1. TaNi$_{3}$Pd$_{2}$ [Cmmm, orthorhombic]: r2SCAN meta-GGA V/N 13.0 Å3/atom
2. Pb$_{2}$BiTaO$_{6}$ [P4/mmm, tetragonal], at 8 GPa: r2SCAN meta-GGA cell length a 4.158 angstrom, unit cell dimension c 8.350 angstrom, crystallographic density D$_{x}$ 10.35 g/cc, ⟨d$_{NN}$⟩ 2.200 angstrom, shortest Bi–X distance (X in the first shell) 2.079 angstrom, longest Bi bond length in the first coordination shell 2.258 angstrom
3. Pd$_{8}$AgGe$_{2}$ [Immm, orthorhombic]: r2SCAN meta-GGA electric field gradient (EFG) V$_{zz}$ at silver nuclei -1.05 ×10²¹ V/m², EFG asymmetry (Ag) 0.98, electric field gradient (EFG) V$_{zz}$ at germanium nuclei 3.32 ×10²¹ V/m², EFG asymmetry (Ge) 0.61, absolute value of the nuclear quadrupole coupling constant of germanium 15.8 MHz, Ge NQR frequency ν$_{NQR}$ (highest line) 2.54 MHz
4. Sr$_{3}$Cr$_{2}$HfO$_{9}$ [C2, monoclinic]: HSE06 hybrid DFT ε$_{∞}$ 5.35, refractive index n 2.31, birefringence 0.155, reflectance R (hν < E$_{g}$) 0.157, α$_{el}$ 25.5 Å³ per formula unit
5. BaCuZnSi$_{2}$ [I-4m2, tetragonal]: r2SCAN meta-GGA electric field gradient (EFG) V$_{zz}$ at silicon nuclei 1.84 ×10²¹ V/m², EFG asymmetry (Si) 0.34
6. Y$_{3}$GaS$_{6}$ [Cmc2$_{1}$, orthorhombic], evaluated at temperature T = 600 K: r2SCAN meta-GGA lattice thermal conductivity κ$_{L}$ in the a direction 2.0 W/mK, lattice thermal conductivity κ$_{l}$ in the b direction 1.5 W/mK, lattice thermal conductivity along the c axis 2.1 W/mK
7. NbIrAl [P-62m, hexagonal]: r2SCAN meta-GGA ⟨V$_{Bader}$⟩(Nb) 13.8 Å^3, ⟨V$_{Bader}$⟩(Ir) 25.8 Å^3, ⟨V$_{Bader}$⟩(Al) 7.2 Å^3
8. Mn$_{5}$SiP$_{2}$ [Immm, orthorhombic]: r2SCAN meta-GGA R(450 nm) 46 %, R(550 nm) 48 %, R(633 nm) 53 %, R(650 nm) 53 %
9. Mn$_{3}$Cr$_{3}$O$_{8}$ [C2/m, monoclinic], evaluated at temperature T = 600 K: r2SCAN+U median heat-carrier MFP 41 nm, median phonon group velocity (heat-carrying modes) 3.7 km s⁻¹, median phonon lifetime (heat-carrying modes) 9.7 ps
10. AcCuZnP2 [P3m1]: r2SCAN shifted to the HSE06 gap calculated absorption onset relative to the band gap 0.85 eV, photon energy at which the direct absorption coefficient reaches 10 μm⁻¹ 1.74 eV, direct contribution to the absorption coefficient at 589 nm 35 per μm, maximum theoretical PV efficiency for a 0.5-micrometer-thick absorber (direct absorption only) 9.2 %
11. K$_{2}$PdS$_{8}$O$_{26}$ [P-1, triclinic]: r2SCAN meta-GGA bulk modulus 15 GPa
12. Zr$_{4}$Pt$_{4}$SnGeSi$_{2}$ [Pm, monoclinic], ε = +2.4% along [001], all other strain components zero: GW (G₀W₀@r2SCAN) calculated E$_{gap}$ 1.45 eV